CrVO4-type InPO4 in Cmcm, No. 63, substitutional zirconium impurity at the indium site by r2SCAN with HSE06 band edges (remark: further charges may be stable) => 300 K emission peak width (FWHM) for capture of a VBM hole by the 0 charge state 0.72 eV
orthorhombic In2Se3 in Imm2, No. 44, substitutional chromium impurity at the indium site by r2SCAN+rVV10 with HSE06 band edges => 300 K emission peak width (FWHM) for capture of a VBM hole by the -1 charge state 0.24 eV
rhombohedral Ba7Zr(BO3)6 in R-3, No. 148, substitutional cobalt impurity at the zirconium site by r2SCAN with HSE06 band edges => emission linewidth at room temperature for electron capture by the -1 charge state 0.72 eV
monoclinic C2H10N2O6P2Zn2 in P21/c, No. 14, substitutional chlorine impurity at the oxygen site, at (0.43, 0.73, 0.2) on a 4e lattice site by r2SCAN+rVV10 with HSE06 band edges => 300 K emission peak width (FWHM) for capture of a VBM hole by the 0 charge state 0.99 eV
monoclinic Sr2Si2Se5 in P21/c, No. 14, vacancy on the silicon sublattice, at (0.49, 0.02, 0.69) on a 4e lattice site by r2SCAN+rVV10 with HSE06 band edges (remark: further charges may be stable) => 300 K emission peak width (FWHM) for capture of a VBM hole by the -1 charge state 0.55 eV
orthorhombic MgHf2O5 in Cmcm, No. 63, substitutional fluorine impurity at the oxygen site, Wyckoff site 8f, x = 0, y = 0.05, z = 0.11 by r2SCAN with HSE06 band edges => 300 K emission peak width (FWHM) for capture of a VBM hole by the 0 charge state 0.73 eV
smithsonite (ZnCO3), substitutional nitrogen impurity at the oxygen site by r2SCAN with HSE06 band edges => emission linewidth at room temperature for electron capture by the 0 charge state 0.86 eV
PbSb2O6-type CaSb2O6, substitutional lithium impurity at the calcium site by r2SCAN with HSE06 band edges => emission linewidth at room temperature for electron capture by the 0 charge state 0.70 eV
orthorhombic CaY2O4 in Cmcm, No. 63, calcium antisite on the yttrium site by r2SCAN with HSE06 band edges (remark: further charges may be stable) => emission linewidth at room temperature for electron capture by the 0 charge state 0.66 eV
orthorhombic Mg2PN3 in Cmc21, No. 36, substitutional silicon impurity at the nitrogen site, Wyckoff position 8b at (0.14, 0.2, 0.55) by r2SCAN with HSE06 band edges => 300 K emission peak width (FWHM) for capture of a VBM hole by the -1 charge state 0.57 eV
Rb2AgNbS4 in Fddd, W on Nb's site by r2SCAN+rVV10 with HSE06 band edges => 300 K emission peak width (FWHM) for capture of a VBM hole by the 0 charge state 0.33 eV
double perovskite Sr2ScSbO6 in P21/c, No. 14, substitutional nitrogen impurity at the oxygen site, at (0.31, 0.23, 0.03) on a 4e lattice site by r2SCAN with HSE06 band edges => emission linewidth at room temperature for electron capture by the 0 charge state 0.67 eV
orthorhombic BiMg2O2(PO4) in Pnma, No. 62, vacancy on the magnesium sublattice, Wyckoff position 4c at (0.41, 0.25, 0.8) by r2SCAN with HSE06 band edges (remark: further charges may be stable) => emission linewidth at room temperature for electron capture by the -1 charge state 0.65 eV
monoclinic RuPSe in P21/c, No. 14, vacancy on the selenium sublattice by r2SCAN with HSE06 band edges => 300 K emission peak width (FWHM) for capture of a VBM hole by the 0 charge state 0.23 eV
monoclinic IrSb2 in P21/c, No. 14, substitutional tellurium impurity at the antimony site, at (0.16, 0.64, 0.32) on a 4e lattice site by r2SCAN with HSE06 band edges (remark: further charges may be stable) => 300 K emission peak width (FWHM) for capture of a VBM hole by the -1 charge state 0.23 eV
B-Ta2O5 in C2/c, O vacancy, site 8f at 0.11 0.45 0.97 by DD-RSH-CAM (remark: further charges may be stable) => 300 K emission peak width (FWHM) for capture of a VBM hole by the +1 charge state 0.74 eV